Simulation summary

[r2SCAN+DMFT at 600 K, paramagnetic, with an assumed rate for phonons] Bi3Ru3O11 (Pn-3): ρ(T = 600 K) calculated within DMFT = 496 micro-ohm cm
[r2SCAN+DMFT at 600 K with a fixed double counting, paramagnetic, with an assumed rate for phonons] V2Mn5Co2Al3 (I-4m2), double counting: fixed, bands: r2scan, kelvin: 600: ρ(T = 600 K) calculated within DMFT = 293 micro-ohm cm, thermopower at 600 K from DMFT = 29 μV K⁻¹